{"formula": "Rh₂Y₂La₃", "sg": "C2/m", "xc": "DFT (r2SCAN)", "resistivity times mean free path along worst axis [×10⁻¹⁶ Ω m²]": 29.8}
{"formula": "Tb2Mg3Ni2", "sg": "Cmmm", "xc": "DFT (r2SCAN)", "resistivity times mean free path along worst axis [×10⁻¹⁶ Ω m²]": 16.3}
{"formula": "GaAuSr", "sg": "P6₃/mmc", "xc": "DFT (r2SCAN)", "resistivity times mean free path along worst axis [×10⁻¹⁶ Ω m²]": 13.6}
{"formula": "NiTi₄N₂", "sg": "Cmcm", "xc": "DFT (r2SCAN)", "resistivity times mean free path along worst axis [×10⁻¹⁶ Ω m²]": 28.6}